Computed values

Formula & Symmetry & Theory & Mean W Bader volume [Å^3] & Mean Rh Bader volume [Å^3] & Mean Ir Bader volume [Å^3] \\
\hline
W5RhIr6 & Immm & r2SCAN & 12.9 & 14.0 & 16.4 \\